Calculated properties

Q: What does r²SCAN+rVV10, against HSE06's band edges give for Cu at the Cd position (CuCd) in Cd₄S₃Se (space group Pmn2₁, No. 31)?
A: The defect acceptor level above the valence band edge is 1.02 eV and the deepest defect level measured from the nearest band edge is 1.02 eV.

Q: What does r²SCAN give for B₂La₃N₃ (space group P2/m, No. 10)?
A: The elastic modulus c44 is 57.7 GPa, the elastic modulus c55 is 68.2 GPa, the elastic modulus c66 is 85.5 GPa, the elastic modulus c15 is -19.5 GPa, the elastic modulus c25 is -1.0 GPa and the elastic modulus c35 is -20.6 GPa.

Q: What does r²SCAN give for AgAlO₄Si (space group I4̄, No. 82)?
A: The hull distance is 30 meV atom⁻¹, the cohesive energy E_c is 5.73 eV/atom and the density is 3.97 g cm⁻³.

Task: estimate the r²SCAN and HSE06 result for MgO₉P₃ (space group Cc, No. 9).
Answer: elastic modulus c11 89.4 GPa, elastic modulus c12 20.9 GPa, elastic modulus c13 13.8 GPa, elastic modulus c22 86.0 GPa, elastic modulus c23 29.1 GPa and elastic modulus c33 63.1 GPa

Q: What does HSE give for a neutral Sc vacancy (VSc) in HfIn₂Pt₄Sc (space group P6̄m2, No. 187) (32 atoms/cell)?
A: The density of electronic states g(E) within roughly 0.4 eV on either side of the Fermi level is 0.428 states/eV per atom.

Task: estimate the r²SCAN result for B₆Gd₂Ru (space group Pbam, No. 55).
Answer: modulus of rigidity 177 GPa, Young's modulus of elasticity 410 GPa, Poisson coefficient 0.16, density 8.10 g cm⁻³, bulk modulus 199 GPa and A_U 0.09

Task: estimate the HSE06+D3 result for a 2D slab of MgO₃Sn₂ (space group Pmm2, No. 25) (1 monolayer).
Answer: mean nearest-neighbour distance 2.067 Å, thickness d from the bottommost to the topmost atom 2.415 Å, unit-cell parameter a 3.873 Å and unit-cell parameter b 11.35 Å

Task: estimate the r²SCAN result for BiO₂Rb (space group C2/c, No. 15).
Answer: formation energy per atom -1.47 eV/atom

Q: What does DD-RSH-CAM give for In on Mo's site in 2H-MoS2 (space group P63/mmc) (remark: further charges may be stable)?
A: The ZPL position for electron capture by a center of charge 0 is 1.03 eV, the relaxation energy for electron capture in charge state 0 is 0.04 eV, the vertical emission energy for radiative electron capture by the 0 state is 0.98 eV and the photoluminescence linewidth at room temperature for recombination of a conduction-band electron with the defect in charge state 0 is 0.11 eV.

Q: What does r²SCAN+rVV10 give for a MgB₂(101̄1)/ZnTe(110) junction?
A: The shortest nearest-neighbor distance across the interface is 2.05 Å and the interface dipole is -0.89 eV.

Q: What does HSE give for Cd₂MgSSe₂(310) (space group Cmc2₁, No. 36) (outermost layer CdSe, subsurface MgCdSeS, from the bulk band edges)?
A: The surface ionization potential (IP) is 6.68 eV.

Q: What does r²SCAN give for VRuRhIr (space group Pmmm)?
A: The 450 nm reflectance is 74 %, the 550 nm reflectance is 72 %, the 633 nm reflectance is 69 % and the 650 nm reflectance is 68 %.

Task: estimate the r²SCAN result for AlNiTh (space group P6̄2m, No. 189).
Answer: width of the hyperbolic region 0.00 eV and interband ε_2 averaged over 800–2500 nm 44

Q: What does HSE give for Ge₂S₃Sc₆Si (space group C2/m, No. 12)?
A: The calculated energy band gap is 0.00 eV.

Task: estimate the r²SCAN+DMFT at 600 K with a fixed double counting, paramagnetic result for Co₃Te₄ (space group Fd3̄m, No. 227) (double counting: fixed, bands: r2scan, kelvin: 600).
Answer: charge gap of the paramagnetic DMFT solution 0.0 eV, largest long-lived local moment along one axis in paramagnetic DMFT 1.14 μB and largest unscreened (instantaneous) local moment along one axis within DMFT 1.68 μB

Q: What does r²SCAN+rVV10 give for Cl₆InIr (space group C2, No. 5)?
A: The hull distance is 0.0 meV atom⁻¹, the cohesive energy E_c is 3.39 eV/atom, the density is 4.45 g cm⁻³ and the E_form (SOC) is -1.132 eV/atom.

Task: estimate the r²SCAN result for HfCu2Al5 (space group I4/mmm).
Answer: Im ε_inter at ħω = 0.5 eV 52, Im ε_inter at ħω = 0.75 eV 25, Im ε_inter at ħω = 1 eV 34, Im ε_inter at ħω = 1.25 eV 33, Im ε_inter at ħω = 1.5 eV 29 and Im ε_inter at ħω = 2 eV 28

Q: What does GGA-PBEsol give for CsKRb2Mg4Bi4 (space group I4mm)?
A: The directional harmonic mean hole mass ⟨1/m_h*⟩⁻¹ is 0.408 m₀, the isotropic shear modulus μ (Hill approximation) is 11.78 GPa, the E_Hill is 29.29 GPa, the elastic stiffness coefficient c11 is 44.43 GPa and the elastic stiffness coefficient c12 is 8.26 GPa.

Task: estimate the r²SCAN+rVV10 result for amorphous hafnium aluminum oxynitride (Al/(Hf+Al) = 0.14, N/(N+O) = 0.49) (remark: a learned potential made the glass).
Answer: density 9.434 g cm⁻³, Young's modulus of elasticity 167.878 GPa, average cation coordination 5.730, mean nearest-neighbour bond distance 2.108 Å and formation energy per atom -2.648 eV/atom

Task: estimate the r²SCAN+U result for Ba₂FeO₆Y (space group Fm3̄m, No. 225).
Answer: average on-site IFC (Ba) 106 N/m, average on-site IFC (Y) 237 N/m, average on-site IFC (Fe) 418 N/m and average on-site IFC (O) 152 N/m

Task: estimate the r²SCAN+rVV10 with HSE06 band edges result for P42/nmc ZrO2(101) on P63/mmc WS2(0001).
Answer: barrier height for holes going from the film to the substrate -2.73 eV and barrier height for electrons going from the substrate to the film 1.45 eV

Q: What does r²SCAN+rVV10 give for a Mo₂B(001)/LiPb(101̄1) junction?
A: The work of separation is 2.56 J/m², the shortest nearest-neighbor distance across the interface is 2.89 Å and the V_CPD is 0.809 eV.

Q: What does r²SCAN give for CoCuHf₂ (space group Fm3̄m, No. 225)?
A: The Hf 5d partial density of states at the Fermi level per eV per Hf atom is 0.77, the Co 3d partial density of states at the Fermi level per eV per Co atom is 0.17 and the Cu 3d partial density of states at the Fermi level per eV per Cu atom is 0.13.

Task: estimate the r²SCAN result for LaIr2Ge2 (space group P4/nmm).
Answer: resistivity × MFP, worst axis 44.6 ×10⁻¹⁶ Ω m²

Task: estimate the HSE result for Br₆CaSn₂ (space group C2/m, No. 12).
Answer: electron effective mass 0.51 m₀

Q: What does r²SCAN+rVV10 give for BaGa2Te2S2 (space group Cccm)?
A: The elastic modulus c11 is 84.0 GPa, the elastic modulus c12 is 17.1 GPa, the elastic modulus c13 is 17.8 GPa, the elastic modulus c22 is 50.1 GPa, the elastic modulus c23 is 15.1 GPa and the elastic modulus c33 is 47.1 GPa.

Q: What does r²SCAN give for Sc3HfIrPt3BiSb3 (space group R3m)?
A: The formation energy per atom is -1.16 eV/atom.

Task: estimate the r²SCAN+rVV10 result for AgAs₂In₃Se₂(101) (space group P4̄m2, No. 115) (outermost layer In, subsurface As and Ag).
Answer: E_vac − E_F 4.28 eV

Task: estimate the r²SCAN + SOC result for O₆Rh₂Te (space group P4₂/mnm, No. 136) (remark: The undoped crystal's own electrons and holes change the coefficient by 10 μV/K or more up to 10²⁰ per cm³ at 300 K, up to 10²¹ at 600 K and up to 10²¹ at 900 K, and the second set's often at heavier doping and lower temperature too. Those values, of which some even have their sign reversed, hang on the gap, and on giving electrons and holes the same relaxation time. r2SCAN usually makes a gap too narrow. HSE06 gives these bands a gap of 1.50 eV).
Answer: undoped conductivity σ along lattice vector a divided by scattering time τ at room temperature 1.4 ×10¹⁸ per Ω m s, undoped conductivity σ along lattice vector a divided by scattering time τ at 600 K 10 ×10¹⁸ per Ω m s, undoped conductivity σ along lattice vector a divided by scattering time τ at 900 K 22 ×10¹⁸ per Ω m s, intrinsic c-axis conductivity normalised by the relaxation time τ at room temperature 0.19 ×10¹⁸ per Ω m s, intrinsic c-axis conductivity normalised by the relaxation time τ at 600 K 1.1 ×10¹⁸ per Ω m s and intrinsic c-axis conductivity normalised by the relaxation time τ at 900 K 2.3 ×10¹⁸ per Ω m s

Q: What does HSE give for MoO₆TiV₂ (space group R3, No. 146) ((112̄0) plane strained biaxially by +1.2%) (remark: doubtful)?
A: The calculated energy band gap is 1.21 eV.

Q: What does r²SCAN give for Al₂O₉Y₄(001) (space group P2₁/c, No. 14) (outermost layer a half-occupied layer of O, subsurface O, Y, Y, O, O, Al, AlO₃, Y, Y, O, O, O, O, Y, Y, AlO₃, Al, O, O, Y, Y, O and 2 O)?
A: The energy of filled surface states above the top of the valence band is 0.37 eV, the unoccupied surface-state depth (E_c − E_ss) is 1.05 eV and the half the trace of the surface stress tensor (tensile positive) is 1.3 N/m.

Q: What does r²SCAN+rVV10 give for a-S₀.₃₆Sb₀.₃₃Te₀.₃₁ (remark: a learned potential made the glass)?
A: The density is 4.90 g cm⁻³.